Simulation summary

Task: estimate the r²SCAN+U result for NaAgCrO₅ [C2/c, monoclinic].
Answer: magnetic moment per formula unit 0.00 μB

Task: estimate the r2SCAN meta-GGA result for L12 Ni₃Pt [Pm-3m, cubic].
Answer: magnetic moment per formula unit 2.87 μB

Q: What does r2SCAN meta-GGA give for NbCuAl [Amm2, orthorhombic]?
A: The magnetic moment per formula unit is 0.00 μB.

Q: What does r2SCAN meta-GGA give for ZrNb₂C₃ [P6₃/mmc, hexagonal]?
A: The magnetic moment per formula unit is 0.00 μB.

Q: What does r²SCAN+rVV10 give for Cd4OS3 [I-42m]?
A: The magnetic moment per formula unit is 0.00 μB.

Q: What does r2SCAN meta-GGA give for L12 VRh₃?
A: The magnetic moment per formula unit is 0.00 μB.

Q: What does MS2 give for UB₄ [P4/mbm, tetragonal] (remark: in its own antiferromagnetic order)?
A: The magnetic moment per formula unit is 0.00 μB.

Q: What does r²SCAN+rVV10 give for Cs₂TeI₅Br [I4mm, tetragonal]?
A: The magnetic moment per formula unit is 0.00 μB.

Task: estimate the r2SCAN meta-GGA result for Cs₂NaGdI₆ [Fm-3m, cubic] (remark: the magnetic order is undecided).
Answer: magnetic moment per formula unit 7.0 μB

Task: estimate the r²SCAN+U result for ScCrF₆ [Fm-3m, cubic].
Answer: magnetic moment per formula unit 0.00 μB

Q: What does r²SCAN+rVV10 give for Tl₃IBr₂ [P4/mmm, tetragonal]?
A: The magnetic moment per formula unit is 0.00 μB.

Task: estimate the r2SCAN meta-GGA result for CsAg₂F₇ [Cmce, orthorhombic].
Answer: magnetic moment per formula unit 0.00 μB